Computed values

| Crystal | Space group | Functional | Result |
|---|---|---|---|
| MgCd3Te4 | I-42m | r²SCAN | temperature derivative of the valence band maximum energy at 300 K without thermal expansion 0.22 meV/K; VBM ZPR (fixed lattice) 28 meV; fixed-lattice ΔE_VBM(300 K) 81 meV |
| hexagonal CaO11Ta4 | P6322, #182 | r²SCAN | temperature derivative of the valence band maximum energy at 300 K without thermal expansion 0.39 meV/K; VBM ZPR (fixed lattice) 285 meV; fixed-lattice ΔE_VBM(300 K) 349 meV |
| beta-Ba2O4Ti | - | r²SCAN | temperature coefficient of the conduction band edge at 300 K (fixed lattice) -0.59 meV/K; ZPR_c at fixed lattice constants -226 meV; CB edge energy shift ΔEc at 300 K excluding lattice expansion -333 meV |